{"formula": "FePdAgAu", "sg": "P4mm", "xc": "DFT (r2SCAN)", "unscreened plasma energy of free electrons [eV]": 6.11, "least unscreened plasma energy over polarisations [eV]": 5.93, "plasmonic quality −ε1/ε2 at 633 nm": 0.44, "sunlight absorbed by an opaque piece [%]": 31, "daylight through a 10 nm film [%]": 25, "width of hyperbolic range [eV]": 0.00}